Within r²SCAN+U, lithium manganese aluminum oxide (Li4MnAlO6) (C2) is found to have an atomic volume of 8.1 Å^3/atom.

Within r2SCAN, ZrRuAuZn (Pmmm) is found to have an atomic volume of 16.3 Å^3/atom.

AlLaSeTe (P1) ((2+2) SL) was studied in PET-OMAD-S (machine-learned potential), where its atomic volume equals 26.3 Å^3/atom.

Within r2SCAN, potassium gadolinium tantalum oxide (KGdTa2O7) (P4/mmm) is found to have an atomic volume of 14.8 Å^3/atom.